r2SCAN with HSE06 band edges predicts that crystalline AlTa in contact with HfO2, with 7 interfacial O atoms per nm² (remark: a learned potential made the glass; doubtful) has a p-type SBH of 4.102 eV.
r2SCAN with HSE06 band edges predicts that crystalline NbZrN2 in contact with Al2O3 (remark: a learned potential made the glass; doubtful) has a p-type SBH of 5.017 eV.